1. gallium orthoniobate (space group I-4, #82): optB88-vdW (remark: doubtful: it includes the strain energy of another functional's geometry) total-energy difference E − E_C2/m 162.4 meV per atom